First-principles data

## GeSe (P6₃mc)
PBEsol results
volume of the conventional unit cell (4 atoms): 108.6 Å³
volume per atom: 27.16 Å³

## Li₂AgAl (F4̄3m)
PET-OMat-S (machine-learned potential) results
volume of the conventional unit cell: 250.8 Å³
number of atoms in the cell: 16
volume per atom: 15.68 Å³

## TiNbCN (I-4m2)
PET-OMAD-S (machine-learned potential) results
volume of the conventional unit cell (Z = 4): 164.2 Å³

## TiV₂ (I4/mmm)
r2SCAN+D3(BJ)-ATM results
volume of the conventional unit cell: 86.50 Å³
number of atoms in the cell: 6

## Hg₈SSeTe₆ (Pmm2)
PBE results
volume of the conventional unit cell: 557.6 Å³
number of formula units Z: 1
volume per atom: 34.85 Å³

## ordered ZnSe₀.₇₅Te₀.₂₅ (Cm)
PET-MAD-S 1.6 (machine-learned potential) results
volume of the conventional unit cell: 387.0 Å³
number of atoms in the cell: 16

## Li₃PO₄ (P4̄3m)
LDA results
volume of the conventional unit cell (Z = 1): 116.6 Å³

## MgAl(HPO4)(PO4)·2H2O (P21)
r2SCAN results
volume of the conventional unit cell: 375.1 Å³
number of atoms in the cell: 38